Calculated properties

Calculations on a vacant Nb site (VNb) in Mg2NbN3 (C2/c) with r2SCAN with HSE06 band edges (remark: further charges may be stable) yield a free-to-bound emission linewidth at room temperature (hole capture in charge state -4) of 0.40 eV.